DFT results

VASP (PBE-TS) gives GeO2-STF at T = 395 K and P = 8 bar (10% SF6, balance N2, regeneration at 0.02 bar) a fraction released of 18.2 %.